First-principles data

LaCuSn [#194] by r2SCAN -> unit cell volume (6 atoms) 151.1 Å³
Mn$_{2}$FePtNi$_{4}$ [#65] by r²SCAN+rVV10 -> unit cell volume (Z = 2) 193.4 Å³
CuGaGe$_{2}$P$_{4}$ [#82] by r²SCAN+rVV10 -> unit cell volume (Z = 2) 306.9 Å³, volume per atom 19.18 Å³
CaYIn [#194] by r2SCAN -> cell volume V (Z = 2) 175.0 Å³, volume per atom 29.16 Å³
NaLi$_{3}$F$_{4}$ [#221] by PET-MAD-S 1.6 (machine-learned potential) -> cell volume 75.11 Å³, number of formula units Z 1
cotunnite-type CaH$_{2}$ [#62] by HSEsol -> conventional cell volume (Z = 4) 138.1 Å³
PdAu$_{2}$ [#139] by r2SCAN -> unit cell volume 100.2 Å³, number of formula units Z 2
Zn$_{7}$S$_{3}$Se$_{4}$ [#44] by Stillinger-Weber (force field) -> unit cell volume 603.3 Å³, number of formula units Z 2
LiAuCuGa [F-43m] by PET-OMat-S (machine-learned potential) -> unit cell volume 231.6 Å³, number of atoms in the cell 16
Ti$_{3}$Mo$_{3}$B$_{4}$ [#38] by r2SCAN -> volume of the conventional unit cell (Z = 2) 227.2 Å³, volume per atom 11.36 Å³
Ba$_{3}$Ag$_{2}$Sc$_{2}$O$_{5}$Te$_{2}$ [#139] by r2SCAN -> volume of the conventional unit cell 552.4 Å³, number of atoms in the cell 28, volume per atom 19.73 Å³
NaTlCl4 [I41/a] by TM -> unit-cell volume (Z = 4) 613.7 Å³
CsKPdH$_{2}$ [#160] by PET-OMat-S (machine-learned potential) -> volume of the unit cell (hexagonal axes, Z = 3) 452.3 Å³, volume per atom 30.16 Å³
Ta2Ti2Si3Ge [Pm] by PBEsol -> cell volume (8 atoms) 123.1 Å³
Be(OH)$_{2}$ [#19] by r2SCAN -> cell volume V (Z = 4) 145.4 Å³
Hf$_{5}$Zn$_{3}$ [#123] by r²SCAN+rVV10 -> conventional cell volume 150.6 Å³, number of atoms in the cell 8